DFT results

| Compound | Symmetry | Theory | Remark | Result |
|---|---|---|---|---|
| ZrMo₂Se₈ | P-3m1 | rev-vdW-DF2 | - | unit cell volume 311.5 Å³; number of atoms in the cell 11; volume per atom 28.32 Å³ |
| Au7Hg | Fm-3m | PBEsol | - | unit cell volume (32 atoms) 557.1 Å³ |
| B2 indium(II) telluride | - | PBE+D3(BJ) | - | unit cell volume 54.96 Å³; number of atoms in the cell 2; volume per atom 27.48 Å³ |
| LiYS2 | I41/amd | MACE-MPA-0+D3(BJ) (machine-learned potential) | - | unit cell volume (Z = 4) 313.4 Å³ |
| Ga₇AlAs₇Sb | R3m | r2SCAN | - | unit cell volume (hexagonal axes) 1128 Å³; number of formula units Z 3; volume per atom 23.50 Å³ |
| half-Heusler ScAuSn | - | PET-OMAD-S (machine-learned potential) | - | unit cell volume 264.0 Å³; number of formula units Z 4 |
| Y₃Sc₂InN₆ | Cmmm | PET-OMAD-S (machine-learned potential) | - | unit cell volume (Z = 2) 313.9 Å³ |
| TiMn2Ga5 | I4/mmm | r2SCAN | - | unit cell volume (16 atoms) 232.2 Å³ |
| CsTaAs₂ | I-42d | PET-MAD-S 1.6 (machine-learned potential) | doubtful: it relaxed to a cell whose proportions differ from the given one's by over 8% | unit cell volume (Z = 4) 583.1 Å³; volume per atom 36.45 Å³ |
| ZnGaAlO₄ | Imma | MACE-MPA-0 (machine-learned potential) | - | unit cell volume 288.3 Å³; number of atoms in the cell 28 |
| LiGaAsCl | I2₁2₁2₁ | PBE | doubtful | unit cell volume (Z = 4) 377.7 Å³; volume per atom 23.61 Å³ |
| CoF4 | Cmce | r2SCAN+U | - | unit cell volume (20 atoms) 244.0 Å³ |